Calculated properties

At the DFT-r2SCAN level, the Mg-Cu-Al compound MgCu2Al (P6_3/mmc) shows a width of the hyperbolic region of 0.22 eV and an average interband dielectric loss factor ε″ over the 800–2500 nm band of 13. At the r²SCAN+rVV10 level, Hf2BCl2 (R-3m) shows a width of the hyperbolic region of 1.00 eV and an average interband dielectric loss factor ε″ over the 800–2500 nm band of 0.66. According to DFT-r2SCAN, the Sr-Mg-In compound SrMg2In4 (I4/mmm) has a width of the hyperbolic region of 0.00 eV and an average interband dielectric loss factor ε″ over the 800–2500 nm band of 52. At the DFT-r2SCAN level, Nb10Si7 (niobium silicide) (P-31m) shows a width of the hyperbolic region of 0.00 eV and an average interband dielectric loss factor ε″ over the 800–2500 nm band of 46. At the r²SCAN+rVV10 level, Nb2Se3S (P3m1) shows a width of the hyperbolic region of 0.00 eV and an average interband dielectric loss factor ε″ over the 800–2500 nm band of 3.7. At the DFT-r2SCAN level, RhPdZn6 (P4/mmm) shows a width of the hyperbolic region of 0.00 eV and an average interband dielectric loss factor ε″ over the 800–2500 nm band of 23. According to DFT-r2SCAN, the Nb-Rh compound NbRh5 (Cmmm) has a width of the hyperbolic region of 0.00 eV and an average interband dielectric loss factor ε″ over the 800–2500 nm band of 83. According to r²SCAN+rVV10, Y3Se4 (yttrium selenide) (I4/mmm) has a width of the hyperbolic region of 0.24 eV and an average interband dielectric loss factor ε″ over the 800–2500 nm band of 0.16. According to r²SCAN+rVV10, the La-Pd-Bi compound LaPd3Bi3 (P6_3/m) has a width of the hyperbolic region of 0.00 eV and an average interband dielectric loss factor ε″ over the 800–2500 nm band of 35. According to DFT-r2SCAN, the Pd-Au-Zn compound Pd2AuZn6 (P-62m) has a width of the hyperbolic region of 0.00 eV and an average interband dielectric loss factor ε″ over the 800–2500 nm band of 42. According to DFT-r2SCAN, the Ba-Mg-Ag compound BaMg4Ag4 (I4/m) has a width of the hyperbolic region of 0.00 eV and an average interband dielectric loss factor ε″ over the 800–2500 nm band of 34. At the DFT-r2SCAN level, La2NiPt6Ge (lanthanum nickel platinum germanide) (C2/m) shows a width of the hyperbolic region of 0.00 eV and an average interband dielectric loss factor ε″ over the 800–2500 nm band of 37. According to r²SCAN+rVV10, BiAlS2 (bismuth aluminum sulfide) (P3m1) has a width of the hyperbolic region of 1.32 eV and an average interband dielectric loss factor ε″ over the 800–2500 nm band of 0.01. At the DFT-r2SCAN level, Sr2YPt4Ge3 (strontium yttrium platinum germanide) (P-4m2) shows a width of the hyperbolic region of 0.00 eV and an average interband dielectric loss factor ε″ over the 800–2500 nm band of 33. At the DFT-r2SCAN level, NbW2 (P-3m1) shows a width of the hyperbolic region of 0.00 eV and an average interband dielectric loss factor ε″ over the 800–2500 nm band of 31. At the DFT-r2SCAN level, ScNi5Sb (P4/mmm) shows a width of the hyperbolic region of 0.00 eV and an average interband dielectric loss factor ε″ over the 800–2500 nm band of 50. At the DFT-r2SCAN level, La2PdCuGe2 (lanthanum palladium copper germanide) (P-6m2) shows a width of the hyperbolic region of 0.04 eV and an average interband dielectric loss factor ε″ over the 800–2500 nm band of 34. According to DFT-r2SCAN, the Sc-Sn-Bi compound Sc2Sn3Bi (I4_1/amd) has a width of the hyperbolic region of 0.00 eV and an average interband dielectric loss factor ε″ over the 800–2500 nm band of 46. According to DFT-r2SCAN, BaAg2Ga2 (P4/nmm) has a width of the hyperbolic region of 0.00 eV and an average interband dielectric loss factor ε″ over the 800–2500 nm band of 37. According to DFT-r2SCAN, the Mg-Ga compound MgGa (C2/m) has a width of the hyperbolic region of 0.00 eV and an average interband dielectric loss factor ε″ over the 800–2500 nm band of 65. According to DFT-r2SCAN, the Ni-Cu-Zn compound Ni4Cu3Zn2 (C2/m) has a width of the hyperbolic region of 0.00 eV and an average interband dielectric loss factor ε″ over the 800–2500 nm band of 38. At the DFT-r2SCAN level, Pd7P3 (palladium phosphide) (R-3) shows a width of the hyperbolic region of 0.00 eV and an average interband dielectric loss factor ε″ over the 800–2500 nm band of 42. According to DFT-r2SCAN, Sc3NiSi2 (scandium nickel silicide) (Pnma) has a width of the hyperbolic region of 0.00 eV and an average interband dielectric loss factor ε″ over the 800–2500 nm band of 33. At the DFT-r2SCAN level, Mg2Ag3Zn4 (C2/m) shows a width of the hyperbolic region of 0.00 eV and an average interband dielectric loss factor ε″ over the 800–2500 nm band of 39. According to DFT-r2SCAN, MgNi2Zn2 (P4/mbm) has a width of the hyperbolic region of 0.00 eV and an average interband dielectric loss factor ε″ over the 800–2500 nm band of 33. At the DFT-r2SCAN level, the Ca-Y-Al compound Ca3YAl8 (R3m) shows a width of the hyperbolic region of 0.00 eV and an average interband dielectric loss factor ε″ over the 800–2500 nm band of 36. According to r²SCAN+rVV10, La4GeBiSe2 (P2/m) has a width of the hyperbolic region of 0.00 eV and an average interband dielectric loss factor ε″ over the 800–2500 nm band of 4.2. According to DFT-r2SCAN, PdPt7Bi2As2 (I4/mmm) has a width of the hyperbolic region of 0.00 eV and an average interband dielectric loss factor ε″ over the 800–2500 nm band of 49. At the DFT-r2SCAN level, Sc3Ni4 (R-3) shows a width of the hyperbolic region of 0.00 eV and an average interband dielectric loss factor ε″ over the 800–2500 nm band of 47. According to DFT-r2SCAN, the Ba-Ag-Au compound BaAg3Au (I4mm) has a width of the hyperbolic region of 0.00 eV and an average interband dielectric loss factor ε″ over the 800–2500 nm band of 34. According to r²SCAN+rVV10, Ba2PdAuP2 (barium palladium gold phosphide) (P-6m2) has a width of the hyperbolic region of 0.29 eV and an average interband dielectric loss factor ε″ over the 800–2500 nm band of 11. According to DFT-r2SCAN, Mg2Zr2C (magnesium zirconium carbide) (R-3m) has a width of the hyperbolic region of 0.00 eV and an average interband dielectric loss factor ε″ over the 800–2500 nm band of 43.